WSiC₂ (space group P3m1) was studied in PBEsol, where its conventional cell volume (8 atoms) equals 91.14 Å³. rutile NiF2 (space group P42/mnm) was studied in PBEsol, where its conventional cell volume (6 atoms) equals 65.43 Å³ and its volume per atom equals 10.90 Å³. Within PET-OMat-S (machine-learned potential), RuCo4Al5 (space group P4/mmm) is found to have a conventional cell volume (10 atoms) of 120.3 Å³. Within r2SCAN, ZrNbSi (space group P4/nmm) is found to have a conventional cell volume of 109.0 Å³ and a number of atoms in the cell of 6. Within r2SCAN, LaHfN₂ (space group P6₃/mmc) is found to have a conventional cell volume (16 atoms) of 234.2 Å³ and a volume per atom of 14.64 Å³. FeSe (space group P6₃/mmc) was studied in PBEsol, where its conventional cell volume equals 59.22 Å³ and its number of atoms in the cell equals 4. Within PBE, GaNbO₄ (space group C2/m) is found to have a conventional cell volume (24 atoms) of 307.9 Å³. Within MS0, ordered GaP₀.₈As₀.₂ (space group R3m) is found to have a conventional cell volume (hexagonal axes, 30 atoms) of 622.7 Å³.